Crystal & Symmetry & Functional & Result \\
\hline
GeSi2C2 & R3m & LDA & volume of the conventional unit cell (hexagonal axes, 30 atoms) 362.0 Å³ \\
Au4ReTa4Mg3 & P4/mmm & r²SCAN & volume of the conventional unit cell (Z = 1) 209.6 Å³ \\